DFT results

crystal; space group; system; theory; remark; result
TaNb2; -; (001) film, about 10 Å thick, with Ni for the outermost Nb; DFT (PBEsol); -; average DOS within approximately ±0.2 eV of the Fermi level 1.178 states/eV per atom
AgPtPd2; P4/mmm; using the MgPtPd2 cell parameters; DFT (r2SCAN); doubtful; "average DOS within approximately ±0.2 eV of the Fermi level 0.962 states/eV per atom; average Fermi velocity 3.475 10⁵ m/s"
InZnAsO; R-3m; -; DFT (PBEsol); -; average DOS within approximately ±0.2 eV of the Fermi level 0.220 states/eV per atom
Zr4RuCo; I422; -; DFT (r2SCAN); -; average DOS within approximately ±0.2 eV of the Fermi level 0.868 states/eV per atom
NiSnSb; Pmn21; -; hybrid DFT (HSE06); -; average DOS within approximately ±0.2 eV of the Fermi level 0.253 states/eV per atom
V5MnSi2; P-4m2; ε_[001] = +0.75%, uniaxial; mBEEF; -; average DOS within approximately ±0.2 eV of the Fermi level 0.630 states/eV per atom
NbAu2Zn3; P4/mmm; (101) surface, 8.3 Å film; DFT (PBEsol); doubtful; average DOS within approximately ±0.2 eV of the Fermi level 0.530 states/eV per atom
YPdAs; P-6m2; -; SCAN; -; "average DOS within approximately ±0.2 eV of the Fermi level 0.353 states/eV per atom; average Fermi velocity 5.005 10⁵ m/s"
BaAg2BSe4; I-42m; (100) facet, slab thickness = 17.0 Å; DFT-LDA; -; average DOS within approximately ±0.2 eV of the Fermi level 0.415 states/eV per atom
Ga4NAs3; Cm; under 10 GPa; DFT (PBEsol); -; average DOS within approximately ±0.2 eV of the Fermi level 0.055 states/eV per atom
barium titanium selenide; Pm-3m; -; TM; -; average DOS within approximately ±0.2 eV of the Fermi level 0.327 states/eV per atom
WHfTe4; Cm; -; hybrid DFT (HSE06); -; average DOS within approximately ±0.2 eV of the Fermi level 0.481 states/eV per atom